Computed values

When WMoSi4 in P4/mmm is calculated with r²SCAN, the energy above the convex hull is 0.0 meV/atom, the energy of cohesion is 5.77 eV per atom, the density of states at the Fermi energy is 0.07 per eV per atom, the unrenormalised electronic heat capacity coefficient is 0.96 mJ/(mol K²), the theoretical density is 8.11 g cm⁻³ and the formation energy E_f calculated with spin–orbit coupling (SOC) is -0.380 eV per atom. When MgAg2GeS4 in I-4 is calculated with r²SCAN, the frequency of the lowest Γ-point optical mode (negative values denote imaginary frequencies) is 29.51 cm⁻¹, the direction-averaged CLTE at 300 K is 5.648 ×10⁻⁶ K⁻¹, the overall Grueneisen parameter (T = 300 K) is 0.615, the heat capacity at 300 K under constant pressure is 181.20 J/(mol K) and the entropy at 298.15 K is 270.88 J/(mol K). When LaRhP2 in R-3m is calculated with r²SCAN, the energy above the convex hull is 90 meV/atom, the energy of cohesion is 5.25 eV per atom, the density of states at the Fermi energy is 0.016 per eV per atom, the unrenormalised electronic heat capacity coefficient is 0.16 mJ/(mol K²) and the theoretical density is 6.74 g cm⁻³. When non-crystalline (SiO2)0.61(BaO)0.39 is calculated with r2SCAN+rVV10 (remark: a learned potential made the glass), the vibrational entropy at 300 K is 2.43 k_B per atom and the ZPVE is 84.4 meV/atom. When Hf2VS3Te3 in P3m1 (on the lattice of Hf2NbS3Te3) is calculated with PBEsol+DMFT, the electronic specific heat coefficient is 56.646 mJ/(mol K²). We ran PBEsol+DMFT on Ni4InSb in Cmcm and found that its electronic specific heat coefficient is 12.210 mJ/(mol K²). When CaPt2AuO6 in Cmmm is calculated with r²SCAN, the energy above the convex hull is 58 meV/atom, the energy of cohesion is 4.48 eV per atom, the density of states at the Fermi energy is 0.23 per eV per atom, the unrenormalised electronic heat capacity coefficient is 5.4 mJ/(mol K²), the theoretical density is 9.75 g cm⁻³ and the formation energy E_f calculated with spin–orbit coupling (SOC) is -1.110 eV per atom. We ran PBEsol on NiAs-type MgSe and found that its frequency of the lowest Γ-point optical mode (negative values denote imaginary frequencies) is 125.1 cm⁻¹, its direction-averaged CLTE at 300 K is 16.14 ×10⁻⁶ K⁻¹, its basal-plane linear expansion coefficient α⊥ at 300 K is 14.61 ×10⁻⁶ K⁻¹, its linear thermal expansivity along c at 300 K is 19.21 ×10⁻⁶ K⁻¹, its overall Grueneisen parameter (T = 300 K) is 1.633 and its heat capacity at 300 K under constant pressure is 47.92 J/(mol K). When MgSe (rock salt, Fm-3m) is measured, the heat capacity is 47.98 J/(mol K) (298 K). We ran r2SCAN+rVV10 on 6H hexagonal perovskite RbMgCl3 and found that its phonon contribution to the entropy (T = 50 K) is 30.5 J/(mol K), its phonon contribution to the entropy (T = 100 K) is 76.5 J/(mol K), its phonon contribution to the entropy (T = 200 K) is 145.0 J/(mol K), its phonon contribution to the entropy (T = 298 K) is 190.5 J/(mol K), its phonon contribution to the entropy (T = 600 K) is 275.0 J/(mol K) and its phonon contribution to the entropy (T = 1000 K) is 338.0 J/(mol K). When VZnSn4 in P4/mcc is calculated with r²SCAN, the energy above the convex hull is 149 meV/atom, the energy of cohesion is 3.10 eV per atom, the density of states at the Fermi energy is 0.52 per eV per atom, the unrenormalised electronic heat capacity coefficient is 7.32 mJ/(mol K²), the theoretical density is 7.50 g cm⁻³ and the formation energy E_f calculated with spin–orbit coupling (SOC) is 0.100 eV per atom. When K3LaF7 in Cm is calculated with r²SCAN, the energy above the convex hull is 89 meV/atom, the energy of cohesion is 4.35 eV per atom, the density of states at the Fermi energy is 0.15 per eV per atom, the unrenormalised electronic heat capacity coefficient is 3.8 mJ/(mol K²) and the theoretical density is 3.08 g cm⁻³. When Ti3Fe5 in P4/mmm is calculated with r²SCAN, the energy above the convex hull is 76 meV/atom, the energy of cohesion is 4.82 eV per atom, the density of states at the Fermi energy is 0.76 per eV per atom, the unrenormalised electronic heat capacity coefficient is 14.40 mJ/(mol K²) and the theoretical density is 6.67 g cm⁻³. We ran r²SCAN on Ca8CuIn2 in C2/m and found that its energy above the convex hull is 46 meV/atom, its energy of cohesion is 2.56 eV per atom, its density of states at the Fermi energy is 0.70 per eV per atom, its unrenormalised electronic heat capacity coefficient is 18.3 mJ/(mol K²) and its theoretical density is 2.87 g cm⁻³. When TiTa2VS8 in P2/m is calculated with PBEsol+DMFT, the electronic specific heat coefficient is 43.28 mJ/(mol K²). We ran r²SCAN on LaMgCu2Zn2 in P-3m1 and found that its energy above the convex hull is 39 meV/atom, its energy of cohesion is 2.96 eV per atom, its density of states at the Fermi energy is 0.65 per eV per atom, its unrenormalised electronic heat capacity coefficient is 9.18 mJ/(mol K²) and its theoretical density is 6.25 g cm⁻³. When amorphous Al53Si34Y13 oxide is calculated with r2SCAN+rVV10 (remark: a learned potential made the glass), the vibrational entropy at 300 K is 1.76 k_B per atom and the ZPVE is 92.6 meV/atom. When TiRuNiZn in Pmmm is calculated with PBEsol+DMFT, the electronic specific heat coefficient is 2.244 mJ/(mol K²). When La18Co28In3 in I4/mmm is calculated with r²SCAN, the energy above the convex hull is 33 meV/atom, the energy of cohesion is 4.39 eV per atom, the density of states at the Fermi energy is 0.61 per eV per atom, the unrenormalised electronic heat capacity coefficient is 70.1 mJ/(mol K²) and the theoretical density is 7.42 g cm⁻³. We ran r2SCAN+rVV10 on Y8As3PTe3 in R-3m and found that its energy above the convex hull is 66 meV/atom, its energy of cohesion is 5.29 eV per atom, its density of states at the Fermi energy is 0.45 per eV per atom, its unrenormalised electronic heat capacity coefficient is 15.8 mJ/(mol K²), its theoretical density is 5.43 g cm⁻³ and its formation energy E_f calculated with spin–orbit coupling (SOC) is -1.622 eV per atom. We ran PBEsol+DMFT on Ru3Ag2Co7 in P3m1 and found that its electronic specific heat coefficient is 144.6 mJ/(mol K²). We ran r²SCAN on Ni2VSe4 in C2/m and found that its energy above the convex hull is 41 meV/atom, its energy of cohesion is 3.99 eV per atom, its density of states at the Fermi energy is 0.35 per eV per atom, its unrenormalised electronic heat capacity coefficient is 5.74 mJ/(mol K²) and its theoretical density is 6.39 g cm⁻³. When FrMnTe2 in C2/c is calculated with r2SCAN+rVV10, the energy above the convex hull is 103 meV/atom, the density of states at the Fermi energy is 0.35 per eV per atom, the unrenormalised electronic heat capacity coefficient is 3.32 mJ/(mol K²), the theoretical density is 5.70 g cm⁻³ and the formation energy E_f calculated with spin–orbit coupling (SOC) is -0.778 eV per atom. When PrPt5 in P6/mmm is calculated with r²SCAN (remark: 4f levels left out), the energy above the convex hull is 0.0 meV/atom, the density of states at the Fermi energy is 0.66 per eV per atom, the unrenormalised electronic heat capacity coefficient is 9.36 mJ/(mol K²), the theoretical density is 16.68 g cm⁻³ and the formation energy E_f calculated with spin–orbit coupling (SOC) is -0.746 eV per atom. When amorphous Si85Ca15 oxynitride with 52% N is calculated with r2SCAN+rVV10 (remark: a learned potential made the glass), the vibrational entropy at 300 K is 1.53 k_B per atom and the ZPVE is 103 meV/atom.